Computed values

[DFT-LDA] Bi2Pt2Te5 in P-3m1, #164: cell volume = 239.6 Å³, number of formula units Z = 1, volume per atom = 26.62 Å³
[r2SCAN meta-GGA] Pt3IrAl4 in R3: cell volume (hexagonal axes) = 345.6 Å³, number of formula units Z = 3
[r2SCAN meta-GGA] KLaO6SnZr in I-4, #82: cell volume (20 atoms) = 271.8 Å³
[r2SCAN+D3(BJ)] GaSe in P-6m2: cell volume (8 atoms) = 196.5 Å³, volume per atom = 24.56 Å³